Simulation summary

Formula, Space group, Theory, Calculated electronic band gap [eV]
Co3Ta2Se8, Pbam, DFT-r2SCAN, 0.00